DFT results

orthorhombic BaSrTa₂O₇ (Immm, No. 71), (001) surface plane, terminated by Ba over 2 O, from the bulk band edges
functional: DFT-HSE06
surface ionization energy: 5.19 eV

tetragonal Fe₂RuGa₃ (P4/mmm, No. 123)
functional: DFT-PBEsol
magnetic moment: 0.26 μB per atom

cubic Cs₂SeCl₆ (cesium hexachloroselenate(IV)) (Fm3̄m, No. 225), neutral Cs self-interstitial, 36 atoms per supercell
functional: DFT-r2SCAN
remark: doubtful
calculated widest gap near the Fermi level: 1.052 eV
calculated gap between filled and empty levels: 0.675 eV

Se₀.₇₇Sb₀.₂₃ glass
functional: r2SCAN+rVV10
remark: a learned potential made the glass; this method failed its lab check; its conductivities tend to be low
Allen-Feldman thermal conductivity at 300 K: 0.149 W/(m K)
thermal diffusivity at 300 K: 0.113 mm²/s

monoclinic Fe₃TaSe₅ (C2/m, No. 12)
functional: r2SCAN+rVV10
formation energy: -0.46 eV per atom

tetragonal FrK₃H₄ (I4/mmm, No. 139)
functional: r2SCAN+rVV10
calculated least direct gap: 2.65 eV
calculated band gap with spin-orbit coupling: 2.54 eV
calculated least direct gap with spin-orbit coupling: 2.54 eV

wurtzite AlN (P63mc), Ca on Al's site next to Ge on Al's site
functional: DFT-HSE06
binding energy (positive if they attract) (Fermi level at the valence band's top): -0.14 eV
binding energy (positive if they attract) (Fermi level at mid-gap): 0.59 eV
binding energy (positive if they attract) (Fermi level at the conduction band's bottom): -0.15 eV
binding energy (positive if they attract) (between neutral defects): 4.80 eV

trigonal Nb₃Mo₂Ru (P3̄m1, No. 164), spin-orbit: if heavy
functional: phonons alone in r2SCAN, at 300 K
phonon-limited resistivity at 300 K: 10.16 μΩ cm
mean free path of electrons at 300 K in r2SCAN, with any correction for spin-orbit coupling: 10.7 nm

(NH4)3Ga2(PO4)3 (C2/c)
functional: DFT-HSE06
calculated band gap: 6.24 eV

Y3SiTe2 (Immm)
functional: PBEsol + SOC
phonon-limited resistivity at 300 K: 24.0 μΩ cm

monoclinic C₈H₆CrO₃ (P2₁/c, No. 14)
functional: r2SCAN + SOC
r2SCAN gap with the coupling: 3.65 eV

tetragonal YCoRuSi₂ (I4̄m2, No. 119)
functional: DFT-r2SCAN
interband ε2 (3 eV): 10
interband ε2 (5 eV): 7.7

cubic Pb₂FeBiO₆ (Fm3̄m, No. 225)
functional: DFT-HSE06
remark: doubtful: it includes the strain energy of another functional's geometry
formation energy: -1.05 eV per atom

tetragonal Ba₂ScO₃F (I4mm, No. 107), antisite F on the O sublattice, 2a site at (0, 0, 0.48)
functional: DFT-HSE06
transition level above valence band (+1/-1): 4.59 eV
transition level below conduction band (+1/-1): 0.44 eV

tetragonal In₂TeS₄ (I4/m, No. 87), (100) surface plane, 7.3 Å thick
functional: DFT-PBEsol
surface energy: 0.25 J/m²

trigonal BaMnWO₆ (P312, No. 149)
functional: BEEF-vdW
formation energy: -2.36 eV per atom